Simulation summary

At the r²SCAN level, Y2InCu3O6 [C2/m] shows a static dielectric constant of 10.0.

At the r2SCAN+U and HSE06 level, NbVO4 [Cmm2] shows a static dielectric constant of 37.1.

According to GGA-PBEsol, ThNF [R-3m] has a static dielectric constant of 19.0.

At the r2SCAN and HSE06 level, CuMg2F6 [P4_2/mnm] shows a static dielectric constant of 5.6.

At the GGA-PBEsol level, YSeO3F [P2_1/m] (uniaxially strained by +1.5% along [100]) shows a static dielectric constant of 8.1.

According to r²SCAN, Ho3ScO6 [R-3] has a static dielectric constant of 12.7.

At the GGA-PBEsol level, AgCd2AlTe4 [I-42m] (remark: doubtful) shows a static dielectric constant of 11.5.

At the GGA-PBEsol level, HfIn2F8 [C2/m] shows a static dielectric constant of 7.0.

At the SOGGA level, Rb2CaMgAs2 [P-4m2] (remark: doubtful) shows a static dielectric constant of 11.9.

At the r²SCAN level, RbLiSO4 [P2_1/c] shows a static dielectric constant of 5.8.

According to GGA-PBEsol, Na4Be4AsP3 [I4mm] (at a pressure of 6 GPa) has a static dielectric constant of 11.4.

At the r2SCAN+U and HSE06 level, SrMnF6 [R-3] shows a static dielectric constant of 5.9.

At the r²SCAN level, BaNd2ZnS5 [I4/mcm] shows a static dielectric constant of 20.3.

According to GGA-PBEsol, In2Ga4AlP7 [Imm2] (uniaxially strained by +1% along [100]) (remark: doubtful) has a static dielectric constant of 12.9.

At the r²SCAN level, BaSb2B2O7 [R32] shows a static dielectric constant of 13.4.

According to r²SCAN, Ba2PdF6 [Cmce] has a static dielectric constant of 6.9.

According to GGA-PBEsol, Be2Zn3CdSe2S2Te2 [P1] has a static dielectric constant of 10.4.

According to r²SCAN, K2RbBiF6 [R3] ((11-20) plane strained biaxially by +3%, remaining dimensions unchanged) has a static dielectric constant of 6.5.

According to GGA-PBEsol, GaB5P6 [P31m] (remark: doubtful) has a static dielectric constant of 10.3.

At the GGA-PBEsol level, In3AlO6 [Cmc21] (remark: doubtful) shows a static dielectric constant of 15.2.

According to r2SCAN+U, with HSE06's ε∞, β-CrO(OH) [Pmn2_1] has a static dielectric constant of 9.5.

At the r2SCAN and r2SCAN+rVV10 level, Ba2TeF2 [I4/mmm] shows a static dielectric constant of 11.0.

At the r2SCAN and r2SCAN+rVV10 level, Sr2P7I [P2_13] shows a static dielectric constant of 12.0.

According to r²SCAN, Cu2BeSiS4 [I-42m] has a static dielectric constant of 8.6.

According to GGA-PBEsol, KSbF4 [C2] has a static dielectric constant of 8.4.

According to GGA-PBEsol, CaMg2Al2Se6 [P1] has a static dielectric constant of 8.8.

At the r2SCAN and r2SCAN+rVV10 level, Ba2MgHfS5 [Cmc2_1] shows a static dielectric constant of 24.4.

At the GGA-PBEsol level, wurtzite ZnS [P63mc] shows a static dielectric constant of 8.8. Experimentally, ZnS (phase not stated) has a static permittivity of 8.7 (polycrystal, 298 K, DC).

At the GGA-PBEsol level, Fr2Ga2P2O [C2/m] (remark: doubtful) shows a static dielectric constant of 12.7.

At the r²SCAN level, Ba3SrZn2W2O12 [R3m] shows a static dielectric constant of 35.5.

According to r2SCAN+U, with HSE06's ε∞, La4Ni2ZrTiO12 [P-1] has a static dielectric constant of 36.7.

At the r²SCAN level, SrCaTi2N4 [P4mm] shows a static dielectric constant of 29.2.